Calculated properties

| compound | space group | case | theory | remark | result |
|---|---|---|---|---|---|
| Pt7Al | Fm-3m | +3% uniaxial strain along [111], other dimensions held | GFN1-xTB (tight binding) | - | strain energy 9.325 meV/atom; σ_uniaxial (tensile > 0) 5.805 GPa |
| ZrTi7N8 | Fm-3m | - | r2SCAN meta-GGA | - | free-carrier plasma energy without interband screening 7.22 eV; energy of the lowest plasmon mode 2.75 eV; width of the transparent window on the high-energy side of the plasmon 0.00 eV; −ε′/ε″ (633 nm) 4.1; percentage of solar radiation absorbed by an opaque slab 23 %; daylight transmittance of a 10 nm film 72 % |
| Nb2Co3Ir3 | Pm | - | r2SCAN meta-GGA | - | electronic DOS at the Fermi energy 0.47 per eV per atom |
| PbSi3Te4 | R3m, no. 160 | - | r²SCAN+rVV10 | - | compression modulus 32 GPa |
| Th4ZnGa3 | Amm2, no. 38 | - | r2SCAN meta-GGA | the magnetic order is undecided | max. atomic moment 0.18 μB; magnetisation μ0M 0.00 T; spin polarization ratio at the Fermi energy (absolute value) 0.00 %; min(E_non-FM) − EFM -4 meV per magnetic atom |
| SrCu2Ge2 | I4/mmm, no. 139 | - | r2SCAN meta-GGA | - | square root of the per-axis mean-square displacement (MSD) of Sr at 298 K 0.083 Å; square root of the per-axis mean-square displacement (MSD) of Cu at 298 K 0.108 Å; square root of the per-axis mean-square displacement (MSD) of Ge at 298 K 0.090 Å |
| ScBr2I | C2/m, no. 12 | 2D sheet, 1L | HISS | - | theoretical band gap 4.4 eV |
| luzonite-type InGa3As4 | - | - | r²SCAN+rVV10 | - | elastic shear modulus 41.0 GPa; Young's modulus (Y) 103 GPa; Poisson ratio (ν) 0.26; mass density 5.43 g/cm3; modulus of hydrostatic compression 70.2 GPa; universal anisotropy index A^U 0.47 |
| RuGe | Pm-3m | - | r2SCAN meta-GGA | - | compression modulus 231 GPa |
| amorphous Sb48Ga8Te44 | - | - | r²SCAN+rVV10 | a learned potential made the glass | ρ 5.86 g/cm3 |
| C8H10N2 | P21/c | - | r²SCAN+rVV10 shifted to the HSE06 gap | - | direct-transition absorption onset at α = 1 × 10⁴ cm⁻¹ 7.82 eV; theoretical onset energy in excess of the band gap Eg 0.23 eV; direct-transition absorption onset at α = 10 × 10⁴ cm⁻¹ 8.28 eV; α_direct at λ = 589 nm 0.00 per μm; ideal solar cell efficiency for a 0.5 μm thick absorber with direct absorption only 0.0 % |
| Fe6ZnGa2 | Fmmm, no. 69 | - | r2SCAN meta-GGA | - | mean atomic volume 12 Å³ per atom |